Simulation summary

Within AM05, Al10As2Sb3P5 [Pm] is found to have a unit-cell volume of 468.7 Å³ and a number of atoms in the cell of 20.
K2NiF4-type Cs₂CdCl₄ was studied in PBE, where its unit-cell volume (Z = 2) equals 492.2 Å³.
orthorhombic CaHfO₃ [Pnma, orthorhombic] was studied in PBE, where its unit-cell volume equals 259.8 Å³ and its number of atoms in the cell equals 20.
Within PBEsol, AgAuSn₈ [C222, orthorhombic] is found to have a unit-cell volume of 498.7 Å³ and a number of atoms in the cell of 20.
Within HSE06+D3, CuCd₂GaTe₄ [I4̄2m, tetragonal] is found to have a unit-cell volume (Z = 2) of 475.5 Å³ and a volume per atom of 29.72 Å³.
YCo₂Ge₂ [I4/mmm, tetragonal] was studied in r2SCAN, where its unit-cell volume equals 157.9 Å³ and its number of atoms in the cell equals 10.
Al₄P₃As [Amm2, orthorhombic] was studied in PBE, where its unit-cell volume equals 345.0 Å³ and its number of formula units Z equals 2.
Within r2SCAN, NaNbN₂ [R32, rhombohedral] is found to have a unit-cell volume (hexagonal axes, Z = 9) of 669.6 Å³.
SrZn [Cmcm] was studied in r²SCAN+D3(BJ), where its unit-cell volume (8 atoms) equals 244.3 Å³.
GaScAl₂O₆ [Imm2, orthorhombic] was studied in PBEsol, where its unit-cell volume equals 186.9 Å³ and its number of atoms in the cell equals 20.
chalcopyrite CdGeP₂ was studied in PET-OMat-S (machine-learned potential), where its unit-cell volume equals 369.8 Å³ and its number of formula units Z equals 4.
Within PBEsol, NbWO₄ [Cmmm, orthorhombic] is found to have a unit-cell volume of 135.6 Å³, a number of atoms in the cell of 12 and a volume per atom of 11.30 Å³.
MgTaRuAu [F4̄3m, cubic] was studied in PBEsol, where its unit-cell volume (16 atoms) equals 257.3 Å³ and its volume per atom equals 16.08 Å³.
KNa3Ga6 [I4mm] was studied in r2SCAN, where its unit-cell volume equals 484.7 Å³, its number of atoms in the cell equals 20 and its volume per atom equals 24.24 Å³.
Within r2SCAN, ThTi₂H₆ [R3̄m, rhombohedral] is found to have a unit-cell volume (hexagonal axes, 54 atoms) of 485.5 Å³ and a volume per atom of 8.990 Å³.
Ge₂Te₃I₄ [C2/m, monoclinic] was studied in r²SCAN+D4, where its unit-cell volume (18 atoms) equals 664.0 Å³.